First-principles data

formula	space group	functional	result
RhGaSr3O6	R-3c, rhombohedral	r2SCAN	⟨V_Bader⟩(Sr) 15.9 Å3; ⟨V_Bader⟩(Ga) 8.7 Å3; ⟨V_Bader⟩(Rh) 11.3 Å3; ⟨V_Bader⟩(O) 13.0 Å3
Ir3LaBa4O12	C2/m, monoclinic	r2SCAN	Ba 5p orbital occupancy per atom 5.9; Ba 5p-band center vs. VBM (occupied states) -12.36 eV; La 5d orbital occupancy per atom 1.3; La 5d-band center vs. VBM (occupied states) -3.66 eV; La 4f orbital occupancy per atom 0.3; La 4f-band center vs. VBM (occupied states) -2.72 eV